DFT results

crystal	symmetry	functional	average Ti Bader charge [e]	average Pd Bader charge [e]	average Pt Bader charge [e]
Ti6Pd5Pt	Immm	DFT-r2SCAN	1.29	-1.21	-1.71